At the r²SCAN level, Pd₇AgP₂ (I4/mmm) shows a shear modulus μ of 43.9 GPa, a tensile modulus of 121 GPa, a lateral contraction ratio ν of 0.38, a D_calc of 9.93 g/cm³, a modulus of hydrostatic compression of 164 GPa and an elastic anisotropy index Aᵁ of 0.40. According to r²SCAN, Sr₃Ga₄O₉ (P1̄) has a shear modulus μ of 31.7 GPa, a tensile modulus of 84.1 GPa, a lateral contraction ratio ν of 0.33, a D_calc of 4.70 g/cm³, a modulus of hydrostatic compression of 80.3 GPa and an elastic anisotropy index Aᵁ of 0.94. According to r²SCAN, Sc₃Sn (P6₃/mmc) has a shear modulus μ of 41.9 GPa, a tensile modulus of 105 GPa, a lateral contraction ratio ν of 0.26, a D_calc of 4.62 g/cm³, a modulus of hydrostatic compression of 72.1 GPa and an elastic anisotropy index Aᵁ of 0.18. At the r²SCAN level, La₂TiRh₄Sb₃ (P4̄m2) shows a shear modulus μ of 38.6 GPa, a tensile modulus of 105 GPa, a lateral contraction ratio ν of 0.36, a D_calc of 8.67 g/cm³, a modulus of hydrostatic compression of 123 GPa and an elastic anisotropy index Aᵁ of 0.28. At the r²SCAN level, Ba₂PdCuAl₄ (Amm2) shows a shear modulus μ of 30.7 GPa, a tensile modulus of 76.9 GPa, a lateral contraction ratio ν of 0.25, a D_calc of 4.73 g/cm³, a modulus of hydrostatic compression of 50.8 GPa and an elastic anisotropy index Aᵁ of 0.65. At the r²SCAN level, Nd2Zn5Sn (Cmcm) shows a shear modulus μ of 49.8 GPa, a tensile modulus of 123 GPa, a lateral contraction ratio ν of 0.23, a D_calc of 7.41 g/cm³, a modulus of hydrostatic compression of 76.8 GPa and an elastic anisotropy index Aᵁ of 0.21. According to r²SCAN, vanadyl arsenate (Cc) has a shear modulus μ of 19 GPa and a tensile modulus of 46 GPa. At the r2SCAN+U level, NH₄FeBP₂O₈(OH) (P2₁/c) shows a shear modulus μ of 28.7 GPa, a tensile modulus of 71.0 GPa, a lateral contraction ratio ν of 0.24, a D_calc of 2.60 g/cm³, a modulus of hydrostatic compression of 34.7 GPa and an elastic anisotropy index Aᵁ of 2.6. Measurements on NH4FeBP2O8(OH) (P21/c) find a density of 2.618 g/cm³ (monoclinic, calculated from X-ray cell). At the r²SCAN level, Y₂FeNiC (P4/mmm) shows a shear modulus μ of 58.4 GPa, a tensile modulus of 147 GPa, a lateral contraction ratio ν of 0.26, a D_calc of 5.73 g/cm³, a modulus of hydrostatic compression of 103 GPa and an elastic anisotropy index Aᵁ of 1.4. According to r2SCAN+rVV10, C₁₂H₃₄Cl₂N₄O₂P₂Pt (P1̄) has a shear modulus μ of 5.6 GPa, a tensile modulus of 14.8 GPa, a lateral contraction ratio ν of 0.31, a D_calc of 1.88 g/cm³, a modulus of hydrostatic compression of 12.0 GPa and an elastic anisotropy index Aᵁ of 1.7. At the r²SCAN level, Ti₇Ni₄SiB₁₂ (Pmmm) shows a shear modulus μ of 137 GPa and a tensile modulus of 345 GPa. According to r²SCAN, Y₄Zn₃Sn (R3̄m) has a shear modulus μ of 36.9 GPa, a tensile modulus of 93.2 GPa, a lateral contraction ratio ν of 0.26, a D_calc of 5.88 g/cm³, a modulus of hydrostatic compression of 65.5 GPa and an elastic anisotropy index Aᵁ of 0.89. At the r²SCAN level, SrMg₂Ag₂ (I4/mmm) shows a shear modulus μ of 15.2 GPa, a tensile modulus of 40.7 GPa, a lateral contraction ratio ν of 0.34, a D_calc of 4.70 g/cm³, a modulus of hydrostatic compression of 43.0 GPa and an elastic anisotropy index Aᵁ of 0.53. According to r²SCAN, Sr₄Mg₆F₁₉ (I23) has a shear modulus μ of 30.9 GPa, a tensile modulus of 77.5 GPa, a lateral contraction ratio ν of 0.25, a D_calc of 3.71 g/cm³, a modulus of hydrostatic compression of 52.1 GPa and an elastic anisotropy index Aᵁ of 0.22. At the r2SCAN+rVV10 level, EuAt₂ (P3̄m1) shows a shear modulus μ of 7.1 GPa, a tensile modulus of 17.9 GPa, a lateral contraction ratio ν of 0.27, a D_calc of 6.85 g/cm³, a modulus of hydrostatic compression of 12.7 GPa and an elastic anisotropy index Aᵁ of 1.0. According to r²SCAN, Hf₄GeP (P4/mcc) has a shear modulus μ of 105 GPa, a tensile modulus of 255 GPa, a lateral contraction ratio ν of 0.21, a D_calc of 12.3 g/cm³, a modulus of hydrostatic compression of 148 GPa and an elastic anisotropy index Aᵁ of 0.09. According to r²SCAN, Fe₃Ni (P4/mmm) has a shear modulus μ of 81.6 GPa, a tensile modulus of 214 GPa, a lateral contraction ratio ν of 0.31, a D_calc of 8.11 g/cm³, a modulus of hydrostatic compression of 186 GPa and an elastic anisotropy index Aᵁ of 1.0. According to r²SCAN, Ra₂ZnMoO₆ (Fm3̄m) has a shear modulus μ of 49.6 GPa, a tensile modulus of 132 GPa, a lateral contraction ratio ν of 0.33, a D_calc of 8.45 g/cm³, a modulus of hydrostatic compression of 133 GPa and an elastic anisotropy index Aᵁ of 3.2. According to r²SCAN, YSc₂B₆ (P6/mmm) has a shear modulus μ of 181 GPa, a tensile modulus of 409 GPa, a lateral contraction ratio ν of 0.13, a D_calc of 4.17 g/cm³, a modulus of hydrostatic compression of 184 GPa and an elastic anisotropy index Aᵁ of 0.05. At the r2SCAN+rVV10 level, La₅RuSe₄ (I4/m) shows a shear modulus μ of 32.7 GPa, a tensile modulus of 83.6 GPa, a lateral contraction ratio ν of 0.28, a D_calc of 6.51 g/cm³, a modulus of hydrostatic compression of 62.1 GPa and an elastic anisotropy index Aᵁ of 0.85. According to r²SCAN, Sr2MgRh4P3 (P-4m2) has a shear modulus μ of 55.0 GPa, a tensile modulus of 144 GPa, a lateral contraction ratio ν of 0.31, a D_calc of 6.76 g/cm³, a modulus of hydrostatic compression of 127 GPa and an elastic anisotropy index Aᵁ of 0.18. According to r²SCAN, La3Ni2Si2N3 (I4/mmm) has a shear modulus μ of 72.3 GPa, a tensile modulus of 186 GPa, a lateral contraction ratio ν of 0.29, a D_calc of 6.59 g/cm³, a modulus of hydrostatic compression of 143 GPa and an elastic anisotropy index Aᵁ of 0.10. According to r²SCAN, La₃Pt₄As₂ (C2/m) has a shear modulus μ of 36.7 GPa, a tensile modulus of 99.5 GPa, a lateral contraction ratio ν of 0.35, a D_calc of 10.9 g/cm³, a modulus of hydrostatic compression of 109 GPa and an elastic anisotropy index Aᵁ of 0.53. At the r²SCAN level, TaPt₅ (C2/m) shows a shear modulus μ of 98.2 GPa, a tensile modulus of 263 GPa, a lateral contraction ratio ν of 0.34, a D_calc of 20.6 g/cm³, a modulus of hydrostatic compression of 273 GPa and an elastic anisotropy index Aᵁ of 0.44. At the r²SCAN level, Bi₂O(SO₄)₂ (P1̄) shows a shear modulus μ of 26.2 GPa, a tensile modulus of 65.4 GPa, a lateral contraction ratio ν of 0.25, a D_calc of 5.84 g/cm³, a modulus of hydrostatic compression of 41.9 GPa and an elastic anisotropy index Aᵁ of 0.66. According to r2SCAN+U, Mn₇V₅O₁₆ (P1̄) has a shear modulus μ of 53 GPa and a tensile modulus of 143 GPa. At the r²SCAN level, Ti₆C₃O₂ (C2/m) shows a shear modulus μ of 136 GPa, a tensile modulus of 337 GPa, a lateral contraction ratio ν of 0.24, a D_calc of 4.98 g/cm³, a modulus of hydrostatic compression of 212 GPa and an elastic anisotropy index Aᵁ of 0.02. At the r2SCAN+U level, SrZnCr(PO₄)₂ (P1̄) shows a shear modulus μ of 43 GPa and a tensile modulus of 110 GPa. According to r²SCAN, LaNb₂N₃ (Immm) has a shear modulus μ of 128 GPa, a tensile modulus of 324 GPa, a lateral contraction ratio ν of 0.26, a D_calc of 7.71 g/cm³, a modulus of hydrostatic compression of 222 GPa and an elastic anisotropy index Aᵁ of 0.30. At the r²SCAN level, AuCu3-type YIn3 (Pm-3m) shows a shear modulus μ of 25.8 GPa, a tensile modulus of 67.8 GPa, a lateral contraction ratio ν of 0.31, a D_calc of 7.33 g/cm³, a modulus of hydrostatic compression of 60.7 GPa and an elastic anisotropy index Aᵁ of 0.01. According to r²SCAN, BaPdAl₉ (P6₃/mmc) has a shear modulus μ of 38.5 GPa, a tensile modulus of 98.7 GPa, a lateral contraction ratio ν of 0.28, a D_calc of 3.83 g/cm³, a modulus of hydrostatic compression of 72.8 GPa and an elastic anisotropy index Aᵁ of 0.43. At the r²SCAN level, Ba₃AgAl (P2₁/m) shows a shear modulus μ of 7.2 GPa, a tensile modulus of 19.0 GPa, a lateral contraction ratio ν of 0.31, a D_calc of 4.33 g/cm³, a modulus of hydrostatic compression of 16.6 GPa and an elastic anisotropy index Aᵁ of 0.84.